Computed values

HSE06 + spin-orbit coupling gives holes in Sr2Ge3O8 [C2/m] an absolute Seebeck coefficient S(T = 600 K) at doping level N = 1e+18 cm⁻³ of 807 μV/K, an absolute Seebeck coefficient S(T = 600 K) at doping level N = 1e+19 cm⁻³ of 609 μV/K, an absolute Seebeck coefficient S(T = 600 K) at doping level N = 1e+20 cm⁻³ of 410 μV/K and an absolute Seebeck coefficient S(T = 600 K) at doping level N = 1e+21 cm⁻³ of 210 μV/K.
HSE06 + spin-orbit coupling gives hole-type charge carriers in tetragonal Ba₃N₂OZn [P4/mmm, no. 123] an absolute Seebeck coefficient S(T = 600 K) at doping level N = 1e+18 cm⁻³ of 696 μV/K, an absolute Seebeck coefficient S(T = 600 K) at doping level N = 1e+19 cm⁻³ of 498 μV/K, an absolute Seebeck coefficient S(T = 600 K) at doping level N = 1e+20 cm⁻³ of 309 μV/K and an absolute Seebeck coefficient S(T = 600 K) at doping level N = 1e+21 cm⁻³ of 154 μV/K.
r²SCAN + spin-orbit coupling predicts that hole-type charge carriers in spinel silicon nitride has an absolute Seebeck coefficient S(T = 600 K) at doping level N = 1e+18 cm⁻³ of 796 μV/K, an absolute Seebeck coefficient S(T = 600 K) at doping level N = 1e+19 cm⁻³ of 598 μV/K, an absolute Seebeck coefficient S(T = 600 K) at doping level N = 1e+20 cm⁻³ of 400 μV/K and an absolute Seebeck coefficient S(T = 600 K) at doping level N = 1e+21 cm⁻³ of 205 μV/K.
r²SCAN + spin-orbit coupling predicts that electrons in the conduction band of cubic diamond (carbon) has an absolute Seebeck coefficient S(T = 600 K) at doping level N = 1e+18 cm⁻³ of -646 μV/K, an absolute Seebeck coefficient S(T = 600 K) at doping level N = 1e+19 cm⁻³ of -448 μV/K, an absolute Seebeck coefficient S(T = 600 K) at doping level N = 1e+20 cm⁻³ of -254 μV/K and an absolute Seebeck coefficient S(T = 600 K) at doping level N = 1e+21 cm⁻³ of -93 μV/K.
HSE06 + spin-orbit coupling gives electrons in the conduction band of trigonal CuSSeY [P3m1, no. 156] an absolute Seebeck coefficient S(T = 600 K) at doping level N = 1e+18 cm⁻³ of -748 μV/K, an absolute Seebeck coefficient S(T = 600 K) at doping level N = 1e+19 cm⁻³ of -550 μV/K, an absolute Seebeck coefficient S(T = 600 K) at doping level N = 1e+20 cm⁻³ of -352 μV/K and an absolute Seebeck coefficient S(T = 600 K) at doping level N = 1e+21 cm⁻³ of -157 μV/K.
r²SCAN + spin-orbit coupling predicts that holes in Sn2(PO4)Cl [Ama2] has an absolute Seebeck coefficient S(T = 600 K) at doping level N = 1e+18 cm⁻³ of 611 μV/K, an absolute Seebeck coefficient S(T = 600 K) at doping level N = 1e+19 cm⁻³ of 415 μV/K, an absolute Seebeck coefficient S(T = 600 K) at doping level N = 1e+20 cm⁻³ of 236 μV/K and an absolute Seebeck coefficient S(T = 600 K) at doping level N = 1e+21 cm⁻³ of 98 μV/K.
HSE06 + spin-orbit coupling gives electrons in clinopyroxene MgGeO3 [C2/c] an absolute Seebeck coefficient S(T = 600 K) at doping level N = 1e+18 cm⁻³ of -459 μV/K, an absolute Seebeck coefficient S(T = 600 K) at doping level N = 1e+19 cm⁻³ of -265 μV/K and an absolute Seebeck coefficient S(T = 600 K) at doping level N = 1e+20 cm⁻³ of -101 μV/K.
r²SCAN + spin-orbit coupling gives electrons in the conduction band of cubic ordered AlSb₀.₂₅As₀.₇₅ [P-43m, no. 215] an absolute Seebeck coefficient S(T = 600 K) at doping level N = 1e+18 cm⁻³ of -392 μV/K, an absolute Seebeck coefficient S(T = 600 K) at doping level N = 1e+19 cm⁻³ of -204 μV/K and an absolute Seebeck coefficient S(T = 600 K) at doping level N = 1e+20 cm⁻³ of -72 μV/K.
r²SCAN + spin-orbit coupling predicts that electrons in the conduction band of monoclinic Br₂F₁₀Ge [P2₁/c, no. 14] has an absolute Seebeck coefficient S(T = 600 K) at doping level N = 1e+18 cm⁻³ of -686 μV/K, an absolute Seebeck coefficient S(T = 600 K) at doping level N = 1e+19 cm⁻³ of -488 μV/K, an absolute Seebeck coefficient S(T = 600 K) at doping level N = 1e+20 cm⁻³ of -292 μV/K and an absolute Seebeck coefficient S(T = 600 K) at doping level N = 1e+21 cm⁻³ of -114 μV/K.
r²SCAN + spin-orbit coupling gives hole-type charge carriers in monoclinic F₂O₂Sr₂ [C2/m, no. 12] an absolute Seebeck coefficient S(T = 600 K) at doping level N = 1e+18 cm⁻³ of 732 μV/K, an absolute Seebeck coefficient S(T = 600 K) at doping level N = 1e+19 cm⁻³ of 534 μV/K, an absolute Seebeck coefficient S(T = 600 K) at doping level N = 1e+20 cm⁻³ of 336 μV/K and an absolute Seebeck coefficient S(T = 600 K) at doping level N = 1e+21 cm⁻³ of 147 μV/K.
r²SCAN + spin-orbit coupling predicts that hole-type charge carriers in hexagonal ZnO (zinc oxide) [P6₃mc, no. 186] (remark: The undoped crystal's own electrons and holes change the coefficient by 10 μV/K or more up to 10¹⁸ per cm³ at 900 K, and the second set's often at heavier doping and lower temperature too. Those values hang on the gap, and on giving electrons and holes the same relaxation time. r2SCAN usually makes a gap too narrow) has an absolute Seebeck coefficient S(T = 600 K) at doping level N = 1e+18 cm⁻³ of 741 μV/K, an absolute Seebeck coefficient S(T = 600 K) at doping level N = 1e+19 cm⁻³ of 543 μV/K, an absolute Seebeck coefficient S(T = 600 K) at doping level N = 1e+20 cm⁻³ of 347 μV/K and an absolute Seebeck coefficient S(T = 600 K) at doping level N = 1e+21 cm⁻³ of 166 μV/K.
r²SCAN + spin-orbit coupling gives electrons in the conduction band of tetragonal AgFSrTe [P4/nmm, no. 129] an absolute Seebeck coefficient S(T = 600 K) at doping level N = 1e+18 cm⁻³ of -415 μV/K, an absolute Seebeck coefficient S(T = 600 K) at doping level N = 1e+19 cm⁻³ of -225 μV/K and an absolute Seebeck coefficient S(T = 600 K) at doping level N = 1e+20 cm⁻³ of -79 μV/K.
r²SCAN + spin-orbit coupling predicts that electrons in the conduction band of rhombohedral CdIn₄Sb₄Se [R3m, no. 160] (remark: The undoped crystal's own electrons and holes change the coefficient by 10 μV/K or more up to 10¹⁸ per cm³ at 300 K, up to 10¹⁸ at 600 K and up to 10¹⁹ at 900 K, and the second set's often at heavier doping and lower temperature too. Those values hang on the gap, and on giving electrons and holes the same relaxation time. r2SCAN can close a real gap. HSE06 gives these bands a gap of 0.09 eV) has an absolute Seebeck coefficient S(T = 600 K) at doping level N = 1e+18 cm⁻³ of -63 μV/K and an absolute Seebeck coefficient S(T = 600 K) at doping level N = 1e+19 cm⁻³ of -84 μV/K.
r²SCAN + spin-orbit coupling predicts that holes in Zr2NiP2 [P63/mmc] (remark: The undoped crystal's own electrons and holes change the coefficient by 10 μV/K or more up to 10²¹ per cm³ at 300 K, up to 10²¹ at 600 K and up to 10²¹ at 900 K, and the second set's often at heavier doping and lower temperature too. Those values, of which some even have their sign reversed, hang on the overlap, and on giving electrons and holes the same relaxation time. r2SCAN can close a real gap. HSE06 gives these bands no gap) has an absolute Seebeck coefficient S(T = 600 K) at doping level N = 1e+18 cm⁻³ of -23 μV/K, an absolute Seebeck coefficient S(T = 600 K) at doping level N = 1e+19 cm⁻³ of -22 μV/K, an absolute Seebeck coefficient S(T = 600 K) at doping level N = 1e+20 cm⁻³ of -21 μV/K and an absolute Seebeck coefficient S(T = 600 K) at doping level N = 1e+21 cm⁻³ of -2 μV/K.
r²SCAN + spin-orbit coupling predicts that holes in ZrCuGeAs [P4/nmm] (remark: The undoped crystal's own electrons and holes change the coefficient by 10 μV/K or more up to 10²¹ per cm³ at 300 K, up to 10²¹ at 600 K and up to 10²¹ at 900 K, and the second set's often at heavier doping and lower temperature too. Those values, of which some even have their sign reversed, hang on the overlap, and on giving electrons and holes the same relaxation time. r2SCAN can close a real gap) has an absolute Seebeck coefficient S(T = 600 K) at doping level N = 1e+18 cm⁻³ of -16 μV/K, an absolute Seebeck coefficient S(T = 600 K) at doping level N = 1e+19 cm⁻³ of -16 μV/K, an absolute Seebeck coefficient S(T = 600 K) at doping level N = 1e+20 cm⁻³ of -16 μV/K and an absolute Seebeck coefficient S(T = 600 K) at doping level N = 1e+21 cm⁻³ of 3 μV/K.
r²SCAN + spin-orbit coupling gives hole-type charge carriers in monoclinic ordered Sc₀.₁₂₅Al₀.₈₇₅N [Cm, no. 8] an absolute Seebeck coefficient S(T = 600 K) at doping level N = 1e+18 cm⁻³ of 807 μV/K, an absolute Seebeck coefficient S(T = 600 K) at doping level N = 1e+19 cm⁻³ of 609 μV/K, an absolute Seebeck coefficient S(T = 600 K) at doping level N = 1e+20 cm⁻³ of 411 μV/K and an absolute Seebeck coefficient S(T = 600 K) at doping level N = 1e+21 cm⁻³ of 214 μV/K.
r²SCAN + spin-orbit coupling gives hole-type charge carriers in titanite-type CaGe₂O₅ [C2/c, no. 15] an absolute Seebeck coefficient S(T = 600 K) at doping level N = 1e+18 cm⁻³ of 783 μV/K, an absolute Seebeck coefficient S(T = 600 K) at doping level N = 1e+19 cm⁻³ of 585 μV/K, an absolute Seebeck coefficient S(T = 600 K) at doping level N = 1e+20 cm⁻³ of 386 μV/K and an absolute Seebeck coefficient S(T = 600 K) at doping level N = 1e+21 cm⁻³ of 191 μV/K.
HSE06 + spin-orbit coupling gives electrons in Rb2UO2Cl4·2H2O [P-1] (remark: The electrons are so heavy that they may hop rather than move in bands, which the calculation assumes) an absolute Seebeck coefficient S(T = 600 K) at doping level N = 1e+18 cm⁻³ of -762 μV/K, an absolute Seebeck coefficient S(T = 600 K) at doping level N = 1e+19 cm⁻³ of -563 μV/K, an absolute Seebeck coefficient S(T = 600 K) at doping level N = 1e+20 cm⁻³ of -364 μV/K and an absolute Seebeck coefficient S(T = 600 K) at doping level N = 1e+21 cm⁻³ of -154 μV/K.
HSE06 + spin-orbit coupling gives holes in orthorhombic Y2TiO5 [Pnma] an absolute Seebeck coefficient S(T = 600 K) at doping level N = 1e+18 cm⁻³ of 746 μV/K, an absolute Seebeck coefficient S(T = 600 K) at doping level N = 1e+19 cm⁻³ of 548 μV/K, an absolute Seebeck coefficient S(T = 600 K) at doping level N = 1e+20 cm⁻³ of 349 μV/K and an absolute Seebeck coefficient S(T = 600 K) at doping level N = 1e+21 cm⁻³ of 149 μV/K.
r²SCAN + spin-orbit coupling gives hole-type charge carriers in orthorhombic S₄SrY₂ [Pnma, no. 62] an absolute Seebeck coefficient S(T = 600 K) at doping level N = 1e+18 cm⁻³ of 614 μV/K, an absolute Seebeck coefficient S(T = 600 K) at doping level N = 1e+19 cm⁻³ of 417 μV/K, an absolute Seebeck coefficient S(T = 600 K) at doping level N = 1e+20 cm⁻³ of 227 μV/K and an absolute Seebeck coefficient S(T = 600 K) at doping level N = 1e+21 cm⁻³ of 89 μV/K.
r²SCAN + spin-orbit coupling predicts that electrons in the conduction band of monoclinic ErCl₃ (erbium chloride) [C2/m, no. 12] has an absolute Seebeck coefficient S(T = 600 K) at doping level N = 1e+18 cm⁻³ of -720 μV/K, an absolute Seebeck coefficient S(T = 600 K) at doping level N = 1e+19 cm⁻³ of -522 μV/K, an absolute Seebeck coefficient S(T = 600 K) at doping level N = 1e+20 cm⁻³ of -327 μV/K and an absolute Seebeck coefficient S(T = 600 K) at doping level N = 1e+21 cm⁻³ of -145 μV/K.
r²SCAN + spin-orbit coupling predicts that hole-type charge carriers in strontium fluorapatite (Sr₅(PO₄)₃F) (remark: The holes are so heavy that they may hop rather than move in bands, which the calculation assumes) has an absolute Seebeck coefficient S(T = 600 K) at doping level N = 1e+18 cm⁻³ of 813 μV/K, an absolute Seebeck coefficient S(T = 600 K) at doping level N = 1e+19 cm⁻³ of 614 μV/K, an absolute Seebeck coefficient S(T = 600 K) at doping level N = 1e+20 cm⁻³ of 416 μV/K and an absolute Seebeck coefficient S(T = 600 K) at doping level N = 1e+21 cm⁻³ of 218 μV/K.
r²SCAN + spin-orbit coupling predicts that electrons in the conduction band of half-Heusler GePtTi [F-43m, no. 216] (remark: The undoped crystal's own electrons and holes change the coefficient by 10 μV/K or more up to 10¹⁹ per cm³ at 900 K, and the second set's often at heavier doping and lower temperature too. Those values hang on the gap, and on giving electrons and holes the same relaxation time) has an absolute Seebeck coefficient S(T = 600 K) at doping level N = 1e+18 cm⁻³ of -657 μV/K, an absolute Seebeck coefficient S(T = 600 K) at doping level N = 1e+19 cm⁻³ of -460 μV/K, an absolute Seebeck coefficient S(T = 600 K) at doping level N = 1e+20 cm⁻³ of -271 μV/K and an absolute Seebeck coefficient S(T = 600 K) at doping level N = 1e+21 cm⁻³ of -139 μV/K.
r²SCAN + spin-orbit coupling gives hole-type charge carriers in tetragonal CuGaSe₄Sn [I-4, no. 82] (remark: The undoped crystal's own electrons and holes change the coefficient by 10 μV/K or more up to 10¹⁹ per cm³ at 900 K, and the second set's often at heavier doping and lower temperature too. Those values hang on the gap, and on giving electrons and holes the same relaxation time. r2SCAN usually makes a gap too narrow. HSE06 gives these bands a gap of 1.31 eV) an absolute Seebeck coefficient S(T = 600 K) at doping level N = 1e+18 cm⁻³ of 681 μV/K, an absolute Seebeck coefficient S(T = 600 K) at doping level N = 1e+19 cm⁻³ of 489 μV/K, an absolute Seebeck coefficient S(T = 600 K) at doping level N = 1e+20 cm⁻³ of 298 μV/K and an absolute Seebeck coefficient S(T = 600 K) at doping level N = 1e+21 cm⁻³ of 139 μV/K.